r2SCAN, for the best-conducting or the mean polarisation gives Pb4Li3 (P4/mmm, No. 123) an energy of the lowest plasmon for the best-conducting or the mean polarisation of 4.10 eV.
r2SCAN, for the best-conducting or the mean polarisation predicts that Lu4SeS4 (I4/m, No. 87) has an energy of the lowest plasmon for the best-conducting or the mean polarisation of 2.09 eV.